| Compound | Symmetry | System | Method | Result |
|---|---|---|---|---|
| Be₃Zn₃S₂Se₄ | Cm, No. 8 | - | r2SCAN meta-GGA | frequency of the lowest Γ-point optical mode (negative values denote imaginary frequencies) 60.40 cm^-1; ⟨ε_∞⟩ 5.723; direction-averaged n(0) 2.392 |
| NbVAu₈ | Cmmm, No. 65 | - | GGA-PBEsol | frequency of the lowest Γ-point optical mode (negative values denote imaginary frequencies) 46.95 cm^-1 |
| Rb₂CaCl₂I₂ | I4/mmm, No. 139 | at p = 4.5 GPa | r2SCAN meta-GGA | frequency of the lowest Γ-point optical mode (negative values denote imaginary frequencies) 40.15 cm^-1; ⟨ε_∞⟩ 3.109; direction-averaged n(0) 1.763; optical birefringence (extraordinary minus ordinary) 0.049 |
| orthorhombic PtGe | - | +1.5% biaxial strain parallel to (001) | GGA-PBEsol | frequency of the lowest Γ-point optical mode (negative values denote imaginary frequencies) 38.43 cm^-1 |
| Hf₃InN | Pm3̄m, No. 221 | in the unit cell of Ti₃InN | MACE-MPA-0 (machine-learned potential) | frequency of the lowest Γ-point optical mode (negative values denote imaginary frequencies) 134.6 cm^-1 |
| TiSe₂ | P2₁/c, No. 14 | - | GFN1-xTB (tight binding) | frequency of the lowest Γ-point optical mode (negative values denote imaginary frequencies) 52.15 cm^-1 |
| Hf₂CuRh | P4/mmm, No. 123 | - | r2SCAN meta-GGA | frequency of the lowest Γ-point optical mode (negative values denote imaginary frequencies) 78.67 cm^-1 |
| LiCdInSe3 | Cm | - | GGA-PBEsol | frequency of the lowest Γ-point optical mode (negative values denote imaginary frequencies) 43.94 cm^-1 |
| Mg₂Y | Fd3̄m, No. 227 | - | GGA-PBEsol | frequency of the lowest Γ-point optical mode (negative values denote imaginary frequencies) 90.91 cm^-1 |
| Mg₃Ag₂Zn | Cmmm, No. 65 | - | PET-OMat-S (machine-learned potential) | frequency of the lowest Γ-point optical mode (negative values denote imaginary frequencies) 35.72 cm^-1 |
| Sr2Ta2O7 | Cmcm | at 20 GPa | r2SCAN meta-GGA | frequency of the lowest Γ-point optical mode (negative values denote imaginary frequencies) -121.8 cm^-1; ⟨ε_∞⟩ 4.318; direction-averaged n(0) 2.078 |
| SrAg2Ga2 | I4/mmm | - | GGA-PBEsol | frequency of the lowest Γ-point optical mode (negative values denote imaginary frequencies) 36.85 cm^-1 |